DFT results

Formula  Symmetry  Theory  Result
trigonal thorium iridium iodide ThIrI  P-3m1  r2SCAN+rVV10  calculated density 9.99 g/cm3; ΔE vs. competing phases 30 meV atom⁻¹; cohesive energy of the solid 6.28 eV atom⁻¹
cubic scandium gold oxide Sc3AuO  Pm-3m  PBE  calculated density 6.89 g/cm3; cohesive energy of the solid 5.31 eV atom⁻¹; DOS(E_F) 0.80 per eV per atom